{"formula": "PtIrTeSe3", "sg": "Pnma, no. 62", "xc": "r2SCAN meta-GGA", "unit cell volume (Z = 8) [Å³]": 1125}
{"formula": "VAu", "sg": "P2_1/m, no. 11", "xc": "r2SCAN meta-GGA", "unit cell volume [Å³]": 62.02, "number of atoms in the cell": 4}